Simulation summary

KMg$_2$ScSe$_2$S$_2$(01$\bar{1}$3) surface (space group P$\bar{3}$m1, #164) by DFT-r2SCAN => specific surface energy 0.53 J/m²
Ra$_2$Sn(211) surface (space group Fm$\bar{3}$m, #225) by DFT-r2SCAN => specific surface energy 0.50 J/m²